DFT results

crystal & space group & functional & calculated band gap [eV] \\
\hline
Ba1 Cd1 F6 Rb2 & P2$_{1}$/c & r2SCAN & 5.51 \\
Np1 O6 Sr2 Tl2 & C2/m & HSE06 & 3.27 \\